First-principles data

We ran r2SCAN+rVV10 on Ba2BiFeS5 (space group Pnma) and found that its net magnetic moment is 0.00 μB per atom. When KNa2PbF8 (space group P2/m) is calculated with r2SCAN, the net magnetic moment is 0.00 μB per atom. When MnTe (space group Cmc2_1) (uniaxial [100] strain of +0.8%) is calculated with optB88-vdW+U, the net magnetic moment is 0.00 μB per atom. When GaAlSe3 (space group R3m) is calculated with r2SCAN+rVV10, the net magnetic moment is 0.00 μB per atom. When Cr5Co3 (space group Cmmm) is calculated with LDA, the net magnetic moment is 0.13 μB per atom. When Fe7Co(110) surface (space group Fmmm) (thickness t = 9.9 Å) is calculated with PBEsol (remark: doubtful), the net magnetic moment is 0.80 μB per atom. When Au2CrO2 (space group P-3m1) (under biaxial strain of -0.5% in the (0001) plane) is calculated with PBEsol (remark: doubtful: the k-mesh, or the interpolation on it, may be too coarse), the net magnetic moment is 0.54 μB per atom. When C14H8CuN6O2 (space group P-1) (pressurized to 3 GPa) is calculated with r2SCAN, the net magnetic moment is 0.03 μB per atom. When NiCo6Ge (space group P-6m2) ((0001) in-plane biaxial strain of +1.5%, no out-of-plane cell relaxation) is calculated with PBEsol, the net magnetic moment is 1.18 μB per atom. When Tm2InSi2 (space group P4/mbm) is calculated with r2SCAN (remark: 4f moments left out), the net magnetic moment is 0.00 μB per atom. We ran r2SCAN on Na4Pd3PaO8 (space group C2/m) and found that its net magnetic moment is 0.06 μB per atom. When Lu2Ni3B6 (space group Cmmm) is calculated with r2SCAN, the net magnetic moment is 0.04 μB per atom.